First-principles data

baddeleyite-type hafnium oxide, sulfur–oxygen defect pair (S_{O}–Oᵢ) by DFT-r2SCAN (remark: S_O–O_i(0) has rearranged away from the named sites) -> transition level above valence band (0/-2) 2.38 eV
Bi4V2O11 (Cm), interstitial H by DD-RSH-CAM (remark: further charges may be stable; The perfect crystal gains by a distortion that a defect or a carrier set off in another calculation, so it is probably unstable at 0 K, and these numbers are for the undistorted form) -> transition level above valence band (+1/0) 2.24 eV, transition level below conduction band (+1/0) 2.19 eV